First-principles data

Ca2YCu9 in R-3m by r2SCAN meta-GGA -> distance to the convex hull 19 meV/atom, cohesive energy (E<sub>coh</sub>) 3.74 eV atom⁻¹, DOS at the Fermi level 0.49 per eV per atom, γ<sub>band</sub> 13.9 mJ/(mol K²), crystal density 6.54 g cm⁻³
orthorhombic Pd<sub>3</sub>Bi in #59 by r2SCAN meta-GGA -> distance to the convex hull 0.0 meV/atom, cohesive energy (E<sub>coh</sub>) 3.88 eV atom⁻¹, DOS at the Fermi level 0.49 per eV per atom, γ<sub>band</sub> 4.60 mJ/(mol K²), crystal density 12.7 g cm⁻³, spin-orbit-corrected formation energy per atom -0.178 eV atom⁻¹